tetragonal La2Pt6AlB (I4mm)
functional: r²SCAN
resistivity times mean free path along worst axis: 32.0 ×10⁻¹⁶ Ω m²

Y3AsS (P21/m)
functional: PET-MAD-S 1.6 (machine-learned potential)
shear modulus (Hill average): 44.37 GPa
Young's modulus (Hill average): 109.2 GPa
Poisson's ratio (Hill average): 0.231
longitudinal speed of sound in a polycrystal: 5.070 km/s
transverse speed of sound in a polycrystal: 2.999 km/s
elastic Debye temperature: 337.6 K